Ti6MnRu5 (space group Immm) was studied in r2SCAN, where its energy above hull equals 0.0 meV/atom, its cohesive energy equals 5.96 eV/atom, its states at Fermi level equals 0.24 per eV per atom, its unenhanced Sommerfeld coefficient equals 7.0 mJ/(mol K²) and its density equals 8.27 g/cm³.